First-principles data

r²SCAN+rVV10 gives GdWO3N in P1 a total spin moment of 0.00 μB per formula unit.

DFT-PBE gives CoAg in Pm-3m (remark: another spin order may be lower) a total spin moment of 1.68 μB per formula unit.

DFT-r2SCAN gives NbCo8 in I4/mmm a total spin moment of 11.91 μB per formula unit.

r²SCAN+rVV10 predicts that KCu4Se3 in P4/mmm has a total spin moment of 0.00 μB per formula unit.

rev-vdW-DF2 gives GeH2F2 in Fmm2 a total spin moment of 0.00 μB per formula unit.

DFT (LDA) gives Ta2CoSi2 in C2/m a total spin moment of 0.00 μB per formula unit.

r²SCAN+rVV10 gives SnBi6Sb2Se in R3m a total spin moment of 0.00 μB per formula unit.

DFT-r2SCAN predicts that NaLi2In3Sn3 in Imm2 has a total spin moment of 0.00 μB per formula unit.